{"formula": "tetragonal TiV2W5", "sg": "#139", "xc": "r2SCAN", "ε2^inter(0.5 eV)": 52, "ε2^inter(0.75 eV)": 29, "ε2^inter(1 eV)": 24, "ε2^inter(1.25 eV)": 24, "ε2^inter(1.5 eV)": 25, "ε2^inter(2 eV)": 24}
{"formula": "orthorhombic B4Rh5Sr2", "sg": "#69", "xc": "r2SCAN", "ε2^inter(0.5 eV)": 35, "ε2^inter(0.75 eV)": 23, "ε2^inter(1 eV)": 20, "ε2^inter(1.25 eV)": 18, "ε2^inter(1.5 eV)": 24, "ε2^inter(2 eV)": 17}
{"formula": "rhombohedral Ba2Ca2Mg15", "sg": "#166", "xc": "r2SCAN", "ε2^inter(0.5 eV)": 108, "ε2^inter(0.75 eV)": 69, "ε2^inter(1 eV)": 50, "ε2^inter(1.25 eV)": 33, "ε2^inter(1.5 eV)": 22, "ε2^inter(2 eV)": 10}
{"formula": "monoclinic IrS6Ta2", "sg": "#12", "xc": "r²SCAN+rVV10", "ε2^inter(3 eV)": 11, "ε2^inter(5 eV)": 8.9}
{"formula": "trigonal CaIn2Mg2Sr", "sg": "#164", "xc": "r2SCAN", "ε2^inter(3 eV)": 11, "ε2^inter(5 eV)": 3.5}
{"formula": "orthorhombic NbNiPtV", "sg": "#47", "xc": "r2SCAN", "ε2^inter(3 eV)": 20, "ε2^inter(5 eV)": 9.3}
{"formula": "orthorhombic As2Ge2Zr5", "sg": "#64", "xc": "r2SCAN", "ε2^inter(0.5 eV)": 67, "ε2^inter(0.75 eV)": 48, "ε2^inter(1 eV)": 36, "ε2^inter(1.25 eV)": 28, "ε2^inter(1.5 eV)": 21, "ε2^inter(2 eV)": 14}
{"formula": "tetragonal AuMn2NNi", "sg": "#123", "xc": "r2SCAN", "ε2^inter(0.5 eV)": 34, "ε2^inter(0.75 eV)": 27, "ε2^inter(1 eV)": 19, "ε2^inter(1.25 eV)": 20, "ε2^inter(1.5 eV)": 23, "ε2^inter(2 eV)": 16}
{"formula": "monoclinic AuCuPd3", "sg": "#15", "xc": "r2SCAN", "ε2^inter(3 eV)": 11, "ε2^inter(5 eV)": 5.2}
{"formula": "cubic AuNi4Sc", "sg": "#216", "xc": "r2SCAN", "ε2^inter(0.5 eV)": 77, "ε2^inter(0.75 eV)": 56, "ε2^inter(1 eV)": 60, "ε2^inter(1.25 eV)": 47, "ε2^inter(1.5 eV)": 38, "ε2^inter(2 eV)": 21}
{"formula": "orthorhombic GaRh3Y3", "sg": "#63", "xc": "r2SCAN", "ε2^inter(3 eV)": 14, "ε2^inter(5 eV)": 7.1}
{"formula": "tetragonal NdP2Rh2", "sg": "#129", "xc": "r2SCAN", "ε2^inter(0.5 eV)": 45, "ε2^inter(0.75 eV)": 34, "ε2^inter(1 eV)": 22, "ε2^inter(1.25 eV)": 18, "ε2^inter(1.5 eV)": 20, "ε2^inter(2 eV)": 17}
{"formula": "Ca3GeN", "sg": "Pm-3m", "xc": "r2SCAN", "ε2^inter(0.5 eV)": 9.5, "ε2^inter(0.75 eV)": 17, "ε2^inter(1 eV)": 11, "ε2^inter(1.25 eV)": 5.1, "ε2^inter(1.5 eV)": 3.3, "ε2^inter(2 eV)": 1.6}
{"formula": "Ti5SiB2", "sg": "I4/mcm", "xc": "r2SCAN", "ε2^inter(3 eV)": 14, "ε2^inter(5 eV)": 8.9}
{"formula": "cubic IrNTi3", "sg": "#221", "xc": "r2SCAN", "ε2^inter(0.5 eV)": 32, "ε2^inter(0.75 eV)": 34, "ε2^inter(1 eV)": 30, "ε2^inter(1.25 eV)": 26, "ε2^inter(1.5 eV)": 21, "ε2^inter(2 eV)": 20}
{"formula": "monoclinic Ni3PtTe8", "sg": "#12", "xc": "r²SCAN+rVV10", "ε2^inter(3 eV)": 8.8, "ε2^inter(5 eV)": 5.7}
{"formula": "CaMg9Ni3", "sg": "C2/m", "xc": "r2SCAN", "ε2^inter(3 eV)": 7.0, "ε2^inter(5 eV)": 2.6}
{"formula": "orthorhombic O7Sb3", "sg": "#74", "xc": "r2SCAN", "ε2^inter(3 eV)": 2.3, "ε2^inter(5 eV)": 1.8}
{"formula": "orthorhombic B2ErOs", "sg": "#62", "xc": "r2SCAN", "ε2^inter(0.5 eV)": 58, "ε2^inter(0.75 eV)": 27, "ε2^inter(1 eV)": 17, "ε2^inter(1.25 eV)": 15, "ε2^inter(1.5 eV)": 21, "ε2^inter(2 eV)": 20}
{"formula": "tetragonal HfRh9Sc2", "sg": "#123", "xc": "r2SCAN", "ε2^inter(3 eV)": 18, "ε2^inter(5 eV)": 10}
{"formula": "Zr4AlGe", "sg": "P4/mcc", "xc": "r2SCAN", "ε2^inter(3 eV)": 11, "ε2^inter(5 eV)": 8.9}
{"formula": "tetragonal AgMoSc2", "sg": "#123", "xc": "r2SCAN", "ε2^inter(3 eV)": 14, "ε2^inter(5 eV)": 7.1}
{"formula": "cubic MoTi2Zn", "sg": "#225", "xc": "r2SCAN", "ε2^inter(3 eV)": 23, "ε2^inter(5 eV)": 8.5}
{"formula": "orthorhombic AgGe2Sr", "sg": "#62", "xc": "r2SCAN", "ε2^inter(3 eV)": 16, "ε2^inter(5 eV)": 6.9}
{"formula": "SrNi2Ir3", "sg": "P6/mmm", "xc": "r2SCAN", "ε2^inter(3 eV)": 12, "ε2^inter(5 eV)": 6.4}
{"formula": "tetragonal AuPd2Zn3", "sg": "#123", "xc": "r2SCAN", "ε2^inter(0.5 eV)": 118, "ε2^inter(0.75 eV)": 43, "ε2^inter(1 eV)": 21, "ε2^inter(1.25 eV)": 9.7, "ε2^inter(1.5 eV)": 6.5, "ε2^inter(2 eV)": 4.6}
{"formula": "cubic CrGeMnRh", "sg": "#216", "xc": "r2SCAN", "ε2^inter(3 eV)": 18, "ε2^inter(5 eV)": 11}
{"formula": "orthorhombic AlLaMgPt", "sg": "#36", "xc": "r2SCAN", "ε2^inter(0.5 eV)": 70, "ε2^inter(0.75 eV)": 47, "ε2^inter(1 eV)": 29, "ε2^inter(1.25 eV)": 23, "ε2^inter(1.5 eV)": 23, "ε2^inter(2 eV)": 21}
{"formula": "LaScSb2", "sg": "R-3m", "xc": "r²SCAN+rVV10", "ε2^inter(0.5 eV)": 2.3, "ε2^inter(0.75 eV)": 6.8, "ε2^inter(1 eV)": 16, "ε2^inter(1.25 eV)": 15, "ε2^inter(1.5 eV)": 14, "ε2^inter(2 eV)": 13}
{"formula": "orthorhombic BaGaMg2", "sg": "#63", "xc": "r2SCAN", "ε2^inter(3 eV)": 8.5, "ε2^inter(5 eV)": 3.5}
{"formula": "Zr5Cu4Al", "sg": "P4/mmm", "xc": "r2SCAN", "ε2^inter(3 eV)": 11, "ε2^inter(5 eV)": 9.8}
{"formula": "trigonal Ir2Ni2Rh", "sg": "#164", "xc": "r2SCAN", "ε2^inter(3 eV)": 16, "ε2^inter(5 eV)": 5.5}